Computed values

Within r2SCAN+rVV10, an antifluorite lithium oxide (111)/tetragonal bismuth oxyselenide (112) stack is found to have a W_sep of 0.854 J m-2, a smallest cross-interface atomic separation of 1.81 Å and a dipole-induced potential shift at the interface of -1.17 eV. rhombohedral Rb4Pu3SnTe8 (space group #166) was studied in r2SCAN+rVV10, where its site-resolved magnetic moment (Pu) equals 4.83 Bohr magnetons. Within r²SCAN, tetragonal Th2CuAuAl6 (space group #99) is found to have a real dielectric function ε1(633 nm) of -2.2 and an imaginary dielectric function ε2(633 nm) of 23. hexagonal TiTe2 (space group #186) was studied in r2SCAN+D3(BJ) (remark: without LO-TO splitting), where its top zone-centre optical mode equals 282 cm^-1. hexagonal ScMg3Zr3 (space group #176) was studied in r²SCAN, where its average net Bader charge per Sc atom equals 1.10 e, its average net Bader charge per Mg atom equals 1.02 e and its average net Bader charge per Zr atom equals -1.39 e. NiCuZn4 (space group C2/m) was studied in r²SCAN, where its reflectance dip wavelength equals 560 nm and its R at the reflectance dip equals 48 %. An antimony substitutional on tellurium (Sb_Te) in cubic NaPrTe2 (space group #227) (defect formation energy minimized over growth conditions) was studied in r2SCAN+rVV10 with HSE06 band edges (remark: further charges may be stable), where its defect formation energy E^f for a mid-gap Fermi level equals 1.12 eV. rhombohedral Ca4LaY3Se8 (space group #166) was studied in HSE06, where its calculated electronic band gap equals 0.00 eV. Within r2SCAN+SOC, tetragonal Ti3Co4Sn (space group #123) is found to have a magnetocrystalline anisotropy constant of 0.033 MJ/m³, an E_MAE of 0.0056 meV per magnetic atom, an anisotropy field Ba of 0.20 T, a dimensionless magnetic hardness (κ) of 0.48, an upper limit of the energy product of 35 kJ/m³ and a net spin magnetization of 0.42 T. rhombohedral Ce2Ir3Cu (space group #166) was studied in r²SCAN, where its calculated fundamental gap including spin–orbit effects equals 0.00 eV. Within r2SCAN+SOC, orthorhombic W2FeB2 (space group #71) is found to have a local orbital moment on W for spin quantisation along the a axis of -0.011 Bohr magnetons and a local orbital moment on Fe for spin quantisation along the a axis of 0.150 Bohr magnetons. Within HSE06+SOC, hexagonal SrGaSn (space group #194) is found to have a σaa/τ at zero doping and T = 300 K of 58 ×10¹⁸ per Ω m s, a σaa/τ at zero doping and T = 600 K of 59 ×10¹⁸ per Ω m s, a σaa/τ at zero doping and T = 900 K of 60 ×10¹⁸ per Ω m s, a ratio of c-axis electrical conductivity to relaxation time at 300 K without doping of 120 ×10¹⁸ per Ω m s, a ratio of c-axis electrical conductivity to relaxation time at 600 K without doping of 130 ×10¹⁸ per Ω m s and a ratio of c-axis electrical conductivity to relaxation time at 900 K without doping of 120 ×10¹⁸ per Ω m s. Na4SnGeBr2Cl6 (space group Cm) was studied in r2SCAN+rVV10, where its calculated electronic band gap equals 2.06 eV. Within r²SCAN, rhombohedral PaTi6Sn4 (space group #166) is found to have a plasma frequency of 2.05 eV, a √⟨v_F²⟩ of 2.30 ×10⁵ m/s, a ρ0λ product of 28.8 ×10⁻¹⁶ Ω m², a minimum plasma energy ħω_p of 1.67 eV, an ωp,max of 2.22 eV and a resistivity–mean free path product along the best axis of 25.6 ×10⁻¹⁶ Ω m². CaAgP (space group P4/nmm) was studied in r²SCAN, where its occupation n_4d per Ag atom equals 9.9, its mean energy of the filled silver 4d states measured from the valence band edge equals -5.13 eV, its occupation n_3p per P atom equals 4.7 and its mean energy of the filled phosphorus 3p states measured from the valence band edge equals -2.67 eV. tetragonal Hf2NbSi (space group #123) was studied in PET-OMAD-S (machine-learned potential), where its lowest Γ-point phonon frequency excluding acoustic modes (imaginary reported as negative) equals 92.20 cm^-1. Within r2SCAN+U, Ag3Ni3PdO8 (space group C2/m) is found to have a site-resolved magnetic moment (Pd) of -0.03 Bohr magnetons. tetragonal Ti2FePdCu2Al2 (space group #115) was studied in r²SCAN, where its plasma frequency equals 3.56 eV, its √⟨v_F²⟩ equals 3.32 ×10⁵ m/s, its ρ0λ product equals 14.0 ×10⁻¹⁶ Ω m², its minimum plasma energy ħω_p equals 3.51 eV, its ωp,max equals 3.58 eV and its resistivity–mean free path product along the best axis equals 13.8 ×10⁻¹⁶ Ω m². Within r2SCAN+rVV10, SrAcAlS4 (space group P21/m) is found to have a distance between the nearest aluminum and sulfur atoms of 2.22 Å, a distance between the nearest actinium and sulfur atoms of 2.96 Å and a distance between the nearest strontium and sulfur atoms of 2.97 Å. Within r²SCAN, Zr2TlC (space group P63/mmc) is found to have a single-crystal elastic constant C11 of 263 GPa, a single-crystal elastic constant C12 of 68.5 GPa, a single-crystal elastic constant C13 of 61.0 GPa, a single-crystal elastic constant C33 of 226 GPa and a single-crystal elastic constant C44 of 66.9 GPa. Within r²SCAN, monoclinic Sc2Hf2Zr5 (space group #12) is found to have a real dielectric function ε1(633 nm) of -6.2 and an imaginary dielectric function ε2(633 nm) of 16. Within r2SCAN+SOC, holes in TlCuPS3 (space group P21/c) (remark: The holes are so heavy that they may hop rather than move in bands, which the calculation assumes) is found to have a thermopower S with 1e+18 carriers/cm³ at 600 K of 776 μV/K, a thermopower S with 1e+19 carriers/cm³ at 600 K of 577 μV/K, a thermopower S with 1e+20 carriers/cm³ at 600 K of 379 μV/K and a thermopower S with 1e+21 carriers/cm³ at 600 K of 180 μV/K. Interstitial Bi in Bi10O12(SeO4)3 (space group C2) was studied in r2SCAN with HSE06 band edges, where its transition level ε(+1/+3) measured from the VBM equals 1.57 eV and its transition level ε(+1/+3) measured down from the CBM equals 2.33 eV. Within r²SCAN, tetragonal Ti2PdHg (space group #129) is found to have a volume per atom of 17.3 Å3/atom.